With r2SCAN+D3(BJ), we obtain for HfPt$_{2}$Se$_{3}$Te$_{3}$ in P3m1 a unit cell volume of 220.8 Å³ and a number of formula units Z of 1.

With r2SCAN, we obtain for YHf$_{4}$Ir$_{5}$ in P4/mmm a cell volume of 180.9 Å³ and a number of formula units Z of 1.

Calculations on Mo2VTe6 in C2/m with rev-vdW-DF2 yield a volume of the unit cell of 464.9 Å³ and a number of formula units Z of 2.

With MS1, we obtain for ordered Zr$_{0.5}$Hf$_{1.5}$Ta in P4/mmm a unit cell volume (6 atoms) of 121.9 Å³ and a volume per atom of 20.32 Å³.

Calculations on Sb$_{2}$O$_{3}$ in P$\bar{4}$2$_{1}$c with PBE yield a unit-cell volume (20 atoms) of 347.8 Å³.

With HSE06+D3, we obtain for C$_{8}$O$_{4}$Te$_{2}$ in Pnnm a conventional cell volume (28 atoms) of 475.0 Å³.

With r2SCAN, we obtain for Hf$_{2}$FeIr$_{5}$B$_{2}$ in P4/mbm a volume of the unit cell of 270.6 Å³ and a number of formula units Z of 2.

Calculations on Sr$_{6}$PdAu$_{2}$ in Pnnm with r2SCAN yield a cell volume of 738.7 Å³ and a number of atoms in the cell of 18.

With N12, we obtain for CsLiCdSe$_{2}$ in I$\bar{4}$m2 a cell volume V (10 atoms) of 283.8 Å³.

Calculations on PbCdSe$_{2}$ in P3m1 with rSCAN yield a volume of the unit cell of 134.5 Å³ and a number of formula units Z of 1.

With PBE, we obtain for ordered Ta$_{0.5}$Nb$_{0.5}$Bi in Cm a conventional cell volume (16 atoms) of 379.3 Å³ and a volume per atom of 23.70 Å³.

With r2SCAN, we obtain for B2O3 in Fmm2 a volume of the unit cell of 205.2 Å³ and a number of atoms in the cell of 20.